* ScTi2N3 (Immm): r2SCAN meta-GGA ΔEf -2.01 eV atom⁻¹
* Sc10Sb3As3 (P-62m): r2SCAN meta-GGA N_3d(EF) of Sc in states/(eV·Sc atom) 0.84, N_5s(EF) of Sb in states/(eV·Sb atom) 0.004, N_5p(EF) of Sb in states/(eV·Sb atom) 0.053, N_4s(EF) of As in states/(eV·As atom) 0.005, N_4p(EF) of As in states/(eV·As atom) 0.052
* Sc6ReO12 (R-3): r2SCAN meta-GGA B0 179 GPa
* Hg2AsBr (Pmma): r²SCAN+rVV10 shifted to the HSE06 gap computed absorption onset relative to the band gap 0.19 eV, E_onset (direct absorption, α = 10/μm) 2.06 eV, ideal solar cell efficiency for a 0.5 μm thick absorber with direct absorption only 26.6 %
* Sr6Nb2O11 (P1), (10-3)-oriented surface: r2SCAN meta-GGA surface energy 1.00 J/m^2
* Pd15Sn4Bi (P4/mmm), 119Sn Mössbauer spectrum: r2SCAN meta-GGA ⟨δ⟩ relative to CaSnO3 or SnO2 1.70 mm/s
* MgLu3Y2 (P4/mmm), using the MgLa3Y2 cell parameters: DFT-LDA density of states within about 0.2 eV of the Fermi energy 1.582 states/eV per atom
* C12H12CaN2O8 (P2_1/c), oxygen vacancy (V_O), 4e site (0.46, 0.58, 0.28), in equilibrium with the decomposition products of the host: r²SCAN+rVV10 with HSE06 band edges (remark: Its formation energy is below zero at every Fermi level, so either the crystal takes up this defect in bulk, or a competing phase that would limit it isn't listed) formation energy for EF in the middle of the band gap -1.53 eV
* fischesserite Ag3AuSe2, silver self-interstitial (Ag_i), in the growth limit that most favours this defect: r²SCAN with HSE06 band edges formation energy E_f of the defect with charge +1 for a Fermi level at the top of the valence band -0.08 eV, formation energy E_f of the defect with charge 0 for a Fermi level at the top of the valence band 0.80 eV
* Ba2BiAs2 (Cmmm): r²SCAN+rVV10 volume per atom 31.9 Å^3/atom
* Ba2BiAlS5 (Pnma): r²SCAN+rVV10 B0 36 GPa
* amorphous O0.625Al0.25Hf0.125, carbon interstitial (C_i), ⟨…⟩ over sites: r2SCAN meta-GGA (remark: the same calculation in HSE06 failed its lab check; a learned potential made the glass) (2-/4-) CTL above the VBM 3.29 eV, (2+/-) CTL above the VBM 2.73 eV, (-/4-) CTL above the VBM 3.17 eV, (2+/2-) CTL above the VBM 2.78 eV
* Ga6N5As (P31m): HISS computed band gap 2.78 eV
* NFO (C2/m): r²SCAN+U B0 199 GPa [measured: NiFe2O4 (Fd-3m): bulk modulus = 198.2 GPa]
* K2Cu3ZrF12 (C2): r²SCAN+U volume per atom 16.5 Å^3/atom
* TiMoSi4 (F222): HSE06 hybrid DFT volume per atom 13.5 Å^3/atom
* Fe2Co2PtNi (P-3m1): PET-OMat-S (machine-learned potential) frequency of the lowest Γ-point optical mode (negative values denote imaginary frequencies) 125.2 cm-1
* PZT 25/75 (I4mm), hole transport: HSE06 + SOC (S²σ/τ)_max at T = 300 K 6.9 ×10¹⁰ W/(m K² s), (S²σ/τ)_max at T = 600 K 19 ×10¹⁰ W/(m K² s), (S²σ/τ)_max at T = 900 K 32 ×10¹⁰ W/(m K² s)
* Pt2RhSi (Fmmm): r2SCAN meta-GGA ε″ (interband, 3 eV) 17, ε″ (interband, 5 eV) 8.3
* AgGe4Te5 (I4/mmm): r²SCAN+rVV10 unscreened Drude plasma frequency ħω_p 3.88 eV, minimum Drude plasma frequency over polarization directions 3.79 eV, ħω of the lowest plasmon 16.43 eV, localized surface plasmon resonance quality factor −ε1/ε2 at 633 nm 0.62, solar-weighted absorptance of an optically thick sample 28 %, luminous transmittance of a 10 nm thick film 11 %
* RbMnPdCl6 (Cm): HSE06 hybrid DFT computed smallest valence-to-conduction band separation at the same k-point 1.37 eV
* Li2PbI4 (C2/m): WC computed band gap 2.52 eV
* PtBi4 (C2/c): r²SCAN+rVV10 ħω_p 3.23 eV, √⟨v_F²⟩ 5.90 ×10⁵ m/s, ρλ 29.6 ×10⁻¹⁶ Ω m², minimum unscreened plasma frequency 2.89 eV, largest principal plasma frequency 3.80 eV, best-axis ρλ 22.6 ×10⁻¹⁶ Ω m²
* NaNiCo3O8 (C2/m): r²SCAN+U 3d orbital population per Ni atom (occupied states) 8.0, centre of gravity of the occupied Ni 3d states with respect to the top of the valence band -3.60 eV, 3d orbital population per Co atom (occupied states) 7.0, centre of gravity of the occupied Co 3d states with respect to the top of the valence band -2.90 eV, 2p orbital population per O atom (occupied states) 4.9, centre of gravity of the occupied O 2p states with respect to the top of the valence band -2.96 eV
* rock-salt tin(II) selenide (Fm-3m), hole transport: HSE06 + SOC Seebeck coefficient (1e+18 cm⁻³ doping, 600 K) -22 uV/K, Seebeck coefficient (1e+19 cm⁻³ doping, 600 K) 92 uV/K, Seebeck coefficient (1e+20 cm⁻³ doping, 600 K) 145 uV/K, Seebeck coefficient (1e+21 cm⁻³ doping, 600 K) 73 uV/K
* barium titanium oxide (P6_3/mmc): HSE06 hybrid DFT computed band gap 3.32 eV [measured: BaTiO3 (perovskite): band gap = 3.2 eV (approximate, undoped)]
* Co3Ni5Sn4 (P3m1): DFT (PBEsol) ΔEf -0.10 eV atom⁻¹
* LiSrTeI (R-3m): r²SCAN+rVV10 in-plane (ab) hole effective mass 1.0 m0, hole eff. mass (c direction) 22 m0
* CoPt2Cu4 (Immm): PBEsol+DMFT largest long-lived d-shell local moment in the paramagnetic state 1.661 μ_B, highest instantaneous on-site magnetic moment of the d electrons 1.870 μ_B
* Li4Ba3Sb4 (Immm): r²SCAN+rVV10 Li-site Vzz 0.04 ×10²¹ V/m²
* TiCuZnIn (Pmmm): PET-OMAD-S (machine-learned potential) frequency of the lowest Γ-point optical mode (negative values denote imaginary frequencies) 60.80 cm-1
* Mg3Zn2Ga9 (Immm): r2SCAN meta-GGA C11 110 GPa, C12 52.7 GPa, C13 35.6 GPa, C22 80.3 GPa, C23 50.8 GPa, C33 96.6 GPa